First-principles data

Task: estimate the r²SCAN with HSE06 band edges result for Mg_{La} in orthorhombic lanthanum scandate in Pnma, #62 (growth conditions most conducive to defect formation).
Answer: formation energy (EF = Eg/2) 0.50 eV

Task: estimate the r²SCAN with HSE06 band edges result for N_{O} in SrBi₆O₄(PO₄)₄ in P-1, #2 (2i site, fractional coordinates 0.32, 0.91, 0.9, growth regime where this defect forms most readily) (remark: further charges may be stable).
Answer: formation energy (EF = Eg/2) 2.42 eV

Q: What does r²SCAN with HSE06 band edges give for Hᵢ in Sr₂InNbO₆ in P2₁/c, #14 (growth conditions most conducive to defect formation) (remark: further charges may be stable)?
A: The formation energy (EF = Eg/2) is 0.79 eV.

Task: estimate the r²SCAN+rVV10 with HSE06 band edges result for Vac_{Al} in In₂AlAs₃ in I-4m2, #119 (growth conditions most conducive to defect formation).
Answer: formation energy (EF = Eg/2) 2.47 eV

Task: estimate the r²SCAN+rVV10 with HSE06 band edges result for I_{Se} in AgBiP₂Se₆ in R-3, #148 (Wyckoff position 18f (0.0, 0.37, 0.63), at the chemical potential limit most favorable to the defect) (remark: further charges may be stable).
Answer: formation energy (EF = Eg/2) 1.81 eV

Q: What does r²SCAN with HSE06 band edges give for Ba_{K} in K₂Cd(SeO₃)₂ in R-3m, #166 (growth conditions most conducive to defect formation) (remark: further charges may be stable)?
A: The formation energy (EF = Eg/2) is 0.83 eV.

Q: What does r²SCAN with HSE06 band edges give for Na vacancy in NaAlSiO4 in Pca21 (site 4a at 0.02 0.05 0, in the growth that favours it most) (remark: further charges may be stable)?
A: The formation energy (EF = Eg/2) is 0.65 eV.

Task: estimate the r²SCAN+rVV10 with HSE06 band edges result for O on Sb's site in Al2SbAs in P-4m2 (in the growth that favours it most).
Answer: formation energy (EF = Eg/2) 2.61 eV

Q: What does r²SCAN with HSE06 band edges give for Oᵢ in barium arsenate (Ba₃(AsO₄)₂) in R-3m, #166 (growth conditions most conducive to defect formation) (remark: further charges may be stable)?
A: The formation energy (EF = Eg/2) is 2.40 eV.

Q: What does r²SCAN with HSE06 band edges give for Vac_{As} in SrZn₂As₂ in P-3m1, #164 (growth conditions most conducive to defect formation) (remark: further charges may be stable)?
A: The formation energy (EF = Eg/2) is 2.03 eV.

Q: What does r²SCAN with HSE06 band edges give for Er on Sc's site in Sc2S3 in C2/m (site 2d at 0 0.5 0.5, in the growth that favours it most)?
A: The formation energy (EF = Eg/2) is 0.03 eV.

Task: estimate the r²SCAN with HSE06 band edges result for F_{O} in cadmium oxide (CdO) in Fm-3m, #225 (growth conditions most conducive to defect formation) (remark: Its formation energy is below zero at every Fermi level, so either the crystal takes up this defect in bulk, or a competing phase that would limit it isn't listed).
Answer: formation energy (EF = Eg/2) -1.44 eV

Q: What does r²SCAN with HSE06 band edges give for Vac_{Zn} in Zn₅Se₄S in R3m, #160 (Wyckoff position 3a at (0, 0, 0.2), chemical potentials most favourable to the defect) (remark: further charges may be stable)?
A: The formation energy (EF = Eg/2) is 0.95 eV.

Task: estimate the r²SCAN with HSE06 band edges result for Zr_{Sc} in Sc(TeO₃)F in Pnna, #52 (4c site (0.25, 0, 0.18), most favorable growth conditions for this defect).
Answer: formation energy (EF = Eg/2) 0.30 eV

Q: What does r²SCAN+rVV10 with HSE06 band edges give for O vacancy in anti-Ruddlesden-Popper Ca4Sb2O in I4/mmm (in the growth that favours it most) (remark: further charges may be stable)?
A: The formation energy (EF = Eg/2) is -0.11 eV.

Q: What does r²SCAN+rVV10 with HSE06 band edges give for Mg_{Cu} in Cu₂Al₂Te₃S in C2, #5 (growth conditions most conducive to defect formation)?
A: The formation energy (EF = Eg/2) is 1.20 eV.

Task: estimate the r²SCAN+rVV10 with HSE06 band edges result for O_{Sb} in GaAl₃Sb₄ in P-43m, #215 (growth conditions most conducive to defect formation) (remark: further charges may be stable).
Answer: formation energy (EF = Eg/2) 3.35 eV

Q: What does r²SCAN+rVV10 with HSE06 band edges give for F on Br's site in InBr3 in R-3 (in the growth that favours it most) (remark: further charges may be stable)?
A: The formation energy (EF = Eg/2) is 0.27 eV.

Q: What does r²SCAN with HSE06 band edges give for Hᵢ in Li₄Ca₂MgSi₂N₆ in C2/m, #12 (growth conditions most conducive to defect formation)?
A: The formation energy (EF = Eg/2) is 1.49 eV.

Q: What does r²SCAN with HSE06 band edges give for Vac_{Y} in yttrium scandate (YScO₃) in Pnma, #62 (growth conditions most conducive to defect formation)?
A: The formation energy (EF = Eg/2) is -0.57 eV.

Q: What does r²SCAN with HSE06 band edges give for Sm on Cd's site in Cd2GeSiP4 in I-4 (site 2c at 0 0.5 0.25, in the growth that favours it most)?
A: The formation energy (EF = Eg/2) is 1.89 eV.

Q: What does r²SCAN+rVV10 with HSE06 band edges give for Vac_{Ga} in CuAu-I ordered InGaAs₂ in P-4m2, #115 (growth conditions most conducive to defect formation) (remark: further charges may be stable)?
A: The formation energy (EF = Eg/2) is 2.12 eV.

Task: estimate the r²SCAN with HSE06 band edges result for Li_{Zn} in ZnBe₂S₃ in Fdd2, #43 (growth conditions most conducive to defect formation) (remark: further charges may be stable).
Answer: formation energy (EF = Eg/2) -0.25 eV

Q: What does r²SCAN with HSE06 band edges give for Li_{Zn} in KZn₄P₃ in R-3m, #166 (6c site (0, 0, 0.2), most favorable growth conditions for this defect)?
A: The formation energy (EF = Eg/2) is -0.18 eV.

Q: What does r²SCAN with HSE06 band edges give for C on P's site in AlSiP in P3m1 (site 1c at 2/3 1/3 0.42, in the growth that favours it most)?
A: The formation energy (EF = Eg/2) is 1.08 eV.

Q: What does r²SCAN+rVV10 with HSE06 band edges give for Li_{Cd} in Cd₄TeSe₃ in Pmm2, #25 (1b lattice site, (x, y, z) = (0, 0.5, 0.04), growth limit where this defect forms most easily)?
A: The formation energy (EF = Eg/2) is 0.43 eV.

Task: estimate the r²SCAN with HSE06 band edges result for In on Hg's site in Cu2HgIn2S5 in Cm (in the growth that favours it most).
Answer: formation energy (EF = Eg/2) 0.11 eV

Task: estimate the r²SCAN with HSE06 band edges result for P_{Zn} in NaZnP in P4/nmm, #129 (growth conditions most conducive to defect formation) (remark: further charges may be stable).
Answer: formation energy (EF = Eg/2) 2.17 eV

Q: What does r²SCAN with HSE06 band edges give for Se_{S} in Ag₂Ga₂Se₃S in C2, #5 (growth conditions most conducive to defect formation)?
A: The formation energy (EF = Eg/2) is -0.03 eV.

Task: estimate the r²SCAN with HSE06 band edges result for Cd_{Ag} in AgCd₂GaS₄ in I-42m, #121 (growth conditions most conducive to defect formation).
Answer: formation energy (EF = Eg/2) -0.12 eV

Q: What does r²SCAN with HSE06 band edges give for Li_{Zn} in zinc selenide (ZnSe) (growth conditions most conducive to defect formation)?
A: The formation energy (EF = Eg/2) is -0.03 eV.

Task: estimate the r²SCAN+rVV10 with HSE06 band edges result for Vac_{Zn} in MgZnSe₂ in Pna2₁, #33 (growth conditions most conducive to defect formation) (remark: further charges may be stable).
Answer: formation energy (EF = Eg/2) 1.45 eV